Calculations on GeBi2Se2Te2 in Pmm2 with PET-OMAD-S (machine-learned potential) (remark: without LO-TO splitting) yield a top zone-centre optical mode of 203 cm⁻¹. With hybrid DFT (HSE06), we obtain for CsHg2AsI2 in P-4m2 a calculated minimum direct energy gap of 1.35 eV and a calculated Eg^SOC of 1.18 eV.